at 0 K, r2SCAN+rVV10 run on Ag2MgSiTe4 (I-42m) finished: largest clamped Pockels coefficient r = 5.83 pm/V, largest clamped n³r = 131.1 pm/V, clamped n³r over the permittivity along the field in the best direction = 13.32 pm/V